HSEsol gives Mg2P2Se6 in R-3 a volume of the unit cell (hexagonal axes) of 727.5 Å³ and a number of atoms in the cell of 30.
PBE+D3 gives the lithium lead magnesium oxide Li$_{2}$Pb$_{2}$Mg$_{2}$O$_{5}$ in P$\bar{3}$m1 a unit-cell volume of 134.2 Å³ and a number of atoms in the cell of 11.